Computed values

According to PBEsol, SnPO₃F [Cc] has a conventional cell volume of 424.6 Å³, a number of formula units Z of 4 and a volume per atom of 17.69 Å³.